According to r²SCAN+rVV10, the (10-17) surface plane of In2Sb2Te3 in R-3m has a γ_surf of 0.5 J/m2.